Computed values

r²SCAN gives HfRh$_{2}$Cu (space group Fm-3m, no. 225) an interband ε$_{2}$ at 0.5 eV of 27, an interband ε$_{2}$ at 0.75 eV of 56, an interband ε$_{2}$ at 1 eV of 37, an interband ε$_{2}$ at 1.25 eV of 31, an interband ε$_{2}$ at 1.5 eV of 36 and an interband ε$_{2}$ at 2 eV of 16.

r²SCAN gives Cu7Cd4As (space group Pnnm) an interband ε$_{2}$ at 0.5 eV of 98, an interband ε$_{2}$ at 0.75 eV of 61, an interband ε$_{2}$ at 1 eV of 48, an interband ε$_{2}$ at 1.25 eV of 43, an interband ε$_{2}$ at 1.5 eV of 34 and an interband ε$_{2}$ at 2 eV of 21.

r²SCAN predicts that Y$_{3}$Ni$_{6}$Ge$_{2}$ (space group Im-3m, no. 229) has an interband ε$_{2}$ at 0.5 eV of 93, an interband ε$_{2}$ at 0.75 eV of 50, an interband ε$_{2}$ at 1 eV of 23, an interband ε$_{2}$ at 1.25 eV of 22, an interband ε$_{2}$ at 1.5 eV of 46 and an interband ε$_{2}$ at 2 eV of 26.

r²SCAN gives Y$_{3}$RhPd$_{2}$Sn$_{3}$ (space group P-62m, no. 189) an interband ε$_{2}$ at 0.5 eV of 9.2, an interband ε$_{2}$ at 0.75 eV of 6.9, an interband ε$_{2}$ at 1 eV of 5.7, an interband ε$_{2}$ at 1.25 eV of 23, an interband ε$_{2}$ at 1.5 eV of 25 and an interband ε$_{2}$ at 2 eV of 19.

r²SCAN predicts that La2Au6Ga3 (space group R-3c) has an interband ε$_{2}$ at 0.5 eV of 98, an interband ε$_{2}$ at 0.75 eV of 62, an interband ε$_{2}$ at 1 eV of 44, an interband ε$_{2}$ at 1.25 eV of 30, an interband ε$_{2}$ at 1.5 eV of 27 and an interband ε$_{2}$ at 2 eV of 20.

r²SCAN predicts that YMgZn$_{11}$ (space group C2/m, no. 12) has an interband ε$_{2}$ at 0.5 eV of 73, an interband ε$_{2}$ at 0.75 eV of 58, an interband ε$_{2}$ at 1 eV of 54, an interband ε$_{2}$ at 1.25 eV of 37, an interband ε$_{2}$ at 1.5 eV of 36 and an interband ε$_{2}$ at 2 eV of 40.

r²SCAN predicts that SrY$_{5}$In$_{6}$ (space group Immm, no. 71) has an interband ε$_{2}$ at 3 eV of 11 and an interband ε$_{2}$ at 5 eV of 5.6.

r²SCAN predicts that RhBiSb (space group P2$_{1}$/c, no. 14) has an interband ε$_{2}$ at 0.5 eV of 40, an interband ε$_{2}$ at 0.75 eV of 37, an interband ε$_{2}$ at 1 eV of 38, an interband ε$_{2}$ at 1.25 eV of 30, an interband ε$_{2}$ at 1.5 eV of 27 and an interband ε$_{2}$ at 2 eV of 25.

r²SCAN gives CaMgNi2In4 (space group Amm2) an interband ε$_{2}$ at 0.5 eV of 53, an interband ε$_{2}$ at 0.75 eV of 43, an interband ε$_{2}$ at 1 eV of 33, an interband ε$_{2}$ at 1.25 eV of 25, an interband ε$_{2}$ at 1.5 eV of 20 and an interband ε$_{2}$ at 2 eV of 20.

r²SCAN gives Mg3Sc4S8 (space group C2/m) an interband ε$_{2}$ at 0.5 eV of 0.84, an interband ε$_{2}$ at 0.75 eV of 2.0, an interband ε$_{2}$ at 1 eV of 1.7, an interband ε$_{2}$ at 1.25 eV of 0.96, an interband ε$_{2}$ at 1.5 eV of 1.3 and an interband ε$_{2}$ at 2 eV of 0.76.

r²SCAN gives Cu$_{2}$Au$_{2}$Sn (space group P4/mbm, no. 127) an interband ε$_{2}$ at 3 eV of 11 and an interband ε$_{2}$ at 5 eV of 5.6.

r²SCAN predicts that Ca$_{2}$PtZn$_{6}$ (space group P-3m1, no. 164) has an interband ε$_{2}$ at 3 eV of 7.0 and an interband ε$_{2}$ at 5 eV of 4.4.

r²SCAN gives La2Zn (space group Cmcm) an interband ε$_{2}$ at 3 eV of 8.4 and an interband ε$_{2}$ at 5 eV of 4.6.

r²SCAN gives YZnIn$_{6}$ (space group P4/mmm, no. 123) an interband ε$_{2}$ at 0.5 eV of 165, an interband ε$_{2}$ at 0.75 eV of 87, an interband ε$_{2}$ at 1 eV of 68, an interband ε$_{2}$ at 1.25 eV of 51, an interband ε$_{2}$ at 1.5 eV of 49 and an interband ε$_{2}$ at 2 eV of 26.

r²SCAN predicts that BaSc$_{2}$Pt$_{9}$ (space group R-3m, no. 166) has an interband ε$_{2}$ at 0.5 eV of 65, an interband ε$_{2}$ at 0.75 eV of 49, an interband ε$_{2}$ at 1 eV of 47, an interband ε$_{2}$ at 1.25 eV of 46, an interband ε$_{2}$ at 1.5 eV of 41 and an interband ε$_{2}$ at 2 eV of 27.

r²SCAN gives Mg$_{4}$NiIn (space group C2/c, no. 15) an interband ε$_{2}$ at 0.5 eV of 100, an interband ε$_{2}$ at 0.75 eV of 78, an interband ε$_{2}$ at 1 eV of 58, an interband ε$_{2}$ at 1.25 eV of 37, an interband ε$_{2}$ at 1.5 eV of 30 and an interband ε$_{2}$ at 2 eV of 22.